First-principles data

Task: estimate the vdW-DF3-opt2 result for orthorhombic Al3Cu2AuZrSc2 (space group #38).
Answer: conventional cell volume 308.3 Å³ and number of formula units Z 2

Task: estimate the PBE result for tetragonal CdPbI4 (space group #123).
Answer: conventional cell volume (6 atoms) 238.4 Å³

Q: What does PET-OMat-S (machine-learned potential) give for hexagonal YPO4 (space group P6222)?
A: The conventional cell volume (18 atoms) is 260.7 Å³ and the volume per atom is 14.48 Å³.

Task: estimate the r²SCAN+rVV10 result for tetragonal TcZrSc (space group #107).
Answer: conventional cell volume 119.0 Å³ and number of formula units Z 2

Task: estimate the MACE-MPA-0 (machine-learned potential) result for Cu3Au-type AuAg3.
Answer: conventional cell volume 71.86 Å³ and number of formula units Z 1

Q: What does PBEsol give for monoclinic Ni2Co2Ir (space group #12)?
A: The conventional cell volume is 112.5 Å³, the number of formula units Z is 2 and the volume per atom is 11.25 Å³.

Q: What does PET-OMAD-S+D3(BJ) (machine-learned potential) give for rhombohedral Al2PAs (space group #160)?
A: The conventional cell volume (hexagonal axes) is 252.8 Å³ and the number of atoms in the cell is 12.

Q: What does PBEsol give for cuprite (Cu2O)?
A: The conventional cell volume is 76.69 Å³, the number of formula units Z is 2 and the volume per atom is 12.78 Å³.

Task: estimate the PET-OMat-S (machine-learned potential) result for monoclinic ZnAu2MgBa (space group #5).
Answer: conventional cell volume (30 atoms) 744.3 Å³ and volume per atom 24.81 Å³

Task: estimate the r2SCAN result for ZnSnN2 (space group Pmc21).
Answer: conventional cell volume (8 atoms) 107.8 Å³ and volume per atom 13.47 Å³

Task: estimate the bond-order (force field) result for Cd3SeTe2 (space group I-4m2).
Answer: conventional cell volume (12 atoms) 380.7 Å³

Q: What does r²SCAN-L give for MgGeAsP (space group I212121)?
A: The conventional cell volume (Z = 4) is 372.7 Å³.

Q: What does r2SCAN give for monoclinic Ga2Ag6Mg (space group #12)?
A: The conventional cell volume is 307.3 Å³ and the number of formula units Z is 2.

Task: estimate the r2SCAN result for triclinic Al3Ga3SrBa3O12Te (space group #1).
Answer: conventional cell volume (23 atoms) 451.9 Å³

Task: estimate the HSE06 result for TaAu2Ga (space group Cmmm).
Answer: conventional cell volume (Z = 2) 136.5 Å³

Q: What does SCAN give for orthorhombic PbCs2PBr (space group #65)?
A: The conventional cell volume is 431.2 Å³ and the number of atoms in the cell is 10.

Q: What does CHGNet 0.3.0 (machine-learned potential) give for tetragonal CrBaO4 (space group #88)?
A: The conventional cell volume is 398.5 Å³ and the number of formula units Z is 4.

Task: estimate the r2SCAN result for tetragonal PtMg8Sr (space group #83).
Answer: conventional cell volume (Z = 1) 234.5 Å³

Q: What does MACE-MPA-0 (machine-learned potential) give for anti-Ruddlesden-Popper Ca4Sb2O?
A: The conventional cell volume (Z = 2) is 368.7 Å³.

Q: What does PBEsol give for tetragonal SnCa8GeP2 (space group #139)?
A: The conventional cell volume (24 atoms) is 692.3 Å³.

Q: What does HSE06 give for K3Cu3As2 (space group R-3m)?
A: The conventional cell volume (hexagonal axes, Z = 3) is 608.4 Å³ and the volume per atom is 25.35 Å³.

Q: What does PBEsol give for tetragonal Pt3YP (space group #107)?
A: The conventional cell volume (Z = 2) is 169.9 Å³.

Q: What does PET-OMat-S (machine-learned potential) give for monoclinic Ga3In2As5 (space group #5)?
A: The conventional cell volume (20 atoms) is 520.2 Å³.

Q: What does r2SCAN give for trigonal In2Pt6Ti (space group #164)?
A: The conventional cell volume is 307.3 Å³ and the number of formula units Z is 2.

Q: What does r2SCAN give for tetragonal Ga3Zn4AuY2 (space group #115)?
A: The conventional cell volume (10 atoms) is 182.1 Å³.

Q: What does r²SCAN+rVV10 give for Mg5Ir6Al (space group Immm)?
A: The conventional cell volume is 344.4 Å³ and the number of atoms in the cell is 24.

Q: What does LDA give for inverse perovskite InSc3N?
A: The conventional cell volume (Z = 1) is 83.12 Å³.

Q: What does r²SCAN+rVV10 give for VBSe3 (space group R-3)?
A: The conventional cell volume (hexagonal axes) is 561.9 Å³, the number of atoms in the cell is 30 and the volume per atom is 18.73 Å³.

Q: What does r2SCAN give for orthorhombic Ti3MgN4 (space group #65)?
A: The conventional cell volume (Z = 2) is 152.6 Å³ and the volume per atom is 9.540 Å³.

Q: What does PBEsol give for trigonal NbHfN2 (space group #164)?
A: The conventional cell volume is 86.91 Å³ and the number of atoms in the cell is 8.

Task: estimate the r2SCAN result for tetragonal Cd4Ge3SiP8 (space group #81).
Answer: conventional cell volume 354.4 Å³ and number of formula units Z 1

Q: What does PBEsol give for tetragonal ZrAl2PbO6 (space group #123)?
A: The conventional cell volume is 101.5 Å³, the number of formula units Z is 1 and the volume per atom is 10.15 Å³.